First-principles data

## non-crystalline Al20B34Mo46
r2SCAN results
remark: a learned potential made the glass
phonon contribution to the entropy at room temperature: 2.59 k_B per atom
zero-point energy per atom: 60.2 meV per atom

## glassy Si0.74C0.26 (mass density 2.487 g cm⁻³)
r²SCAN+rVV10 results
remark: a learned potential made the glass
phonon contribution to the entropy at room temperature: 1.86 k_B per atom
zero-point energy per atom: 78.4 meV per atom

## glassy Al0.7Hf0.23Nb0.07O1.685
r²SCAN+rVV10 results
remark: a learned potential made the glass
phonon contribution to the entropy at room temperature: 1.83 k_B per atom
zero-point energy per atom: 83.8 meV per atom

## glassy Ti0.6Ta0.21Nb0.19O2.2
r²SCAN+rVV10 results
remark: a learned potential made the glass
phonon contribution to the entropy at room temperature: 2.21 k_B per atom
zero-point energy per atom: 73.2 meV per atom

## glassy Hf0.57La0.23Sr0.11Si0.09O1.775
r²SCAN+rVV10 results
remark: a learned potential made the glass
phonon contribution to the entropy at room temperature: 2.63 k_B per atom
zero-point energy per atom: 65.0 meV per atom

## a-Si13.4B13.1Y10.8O62.7
r²SCAN+rVV10 results
remark: a learned potential made the glass
phonon contribution to the entropy at room temperature: 1.85 k_B per atom
zero-point energy per atom: 101 meV per atom

## glassy Zn0.46In0.26Sn0.15Ga0.13O1.345
r²SCAN+rVV10 results
remark: a learned potential made the glass
phonon contribution to the entropy at room temperature: 2.63 k_B per atom
zero-point energy per atom: 61.8 meV per atom

## glassy Al14B11N20Ni55
r2SCAN results
remark: a learned potential made the glass
phonon contribution to the entropy at room temperature: 2.79 k_B per atom
zero-point energy per atom: 59.6 meV per atom

## glassy As13Se56Te31
r²SCAN+rVV10 results
remark: a learned potential made the glass
phonon contribution to the entropy at room temperature: 5.58 k_B per atom
zero-point energy per atom: 21.8 meV per atom

## glassy Ge15Se35Te50
r²SCAN+rVV10 results
remark: a learned potential made the glass
phonon contribution to the entropy at room temperature: 5.57 k_B per atom
zero-point energy per atom: 22.1 meV per atom

## glassy Si0.47B0.29Al0.16Ge0.08O1.775
r²SCAN+rVV10 results
remark: a learned potential made the glass
phonon contribution to the entropy at room temperature: 1.72 k_B per atom
zero-point energy per atom: 107 meV per atom

## non-crystalline B20Co8Fe60P12
r2SCAN results
remark: a learned potential made the glass
phonon contribution to the entropy at room temperature: 2.90 k_B per atom
zero-point energy per atom: 51.2 meV per atom